Compound & Space group & Functional & Magnetic moment [μB per formula unit] \\
\hline
Al$_2$MoO$_6$ & P2$_1$/c, #14 & r2SCAN+rVV10 & 0.00 \\
Ta$_3$O$_7$Br & Cmcm, #63 & r²SCAN & 0.00 \\